Computed values

When lithium orthotellurate (Li$_6$TeO$_6$) (R$\bar{3}$, rhombohedral) is calculated with DFT-PBE, the unit-cell volume (hexagonal axes) is 396.8 Å³ and the number of atoms in the cell is 39. We ran DFT-r2SCAN on rock-salt HfN (Fm-3m) and found that its volume of the unit cell is 92.67 Å³ and its number of formula units Z is 4.